Calculated properties

PBE+D3(BJ) gives NbSSe (P63mc) a cell volume (Z = 2) of 120.3 Å³.
GFN1-xTB (tight binding) predicts that C4MoV4 (#87) has a cell volume (Z = 2) of 171.2 Å³ and a volume per atom of 9.510 Å³.